crystal & space group & method & result \\
\hline
SnGd3 & Pm-3m & DFT (r2SCAN) & unit cell volume 116.4 Å³; number of atoms in the cell 4 \\
Pu2Si3 & Fmmm & DFT (r2SCAN) & unit cell volume 882.0 Å³; number of atoms in the cell 40; volume per atom 22.05 Å³ \\
PtHfS4 & P2/m & r2SCAN+D3(BJ) & unit cell volume (Z = 1) 122.9 Å³ \\
MoW2NbSe8 & P3m1 & r2SCAN+rVV10 & unit cell volume (Z = 1) 252.3 Å³ \\
RuNa4O5 & C2 & DFT (r2SCAN) & unit cell volume 252.4 Å³; number of formula units Z 2; volume per atom 12.62 Å³ \\
BiFeSc2O6 & R3 & DFT-PBEsol & unit cell volume (hexagonal axes, 30 atoms) 365.4 Å³ \\
CdCl2 & R-3m & PET-MAD-S 1.6+D3(BJ) (machine-learned potential) & unit cell volume (hexagonal axes, Z = 3) 222.1 Å³; volume per atom 24.68 Å³ \\
Ni2Sc5As & I4/mcm & DFT (r2SCAN) & unit cell volume (32 atoms) 594.6 Å³ \\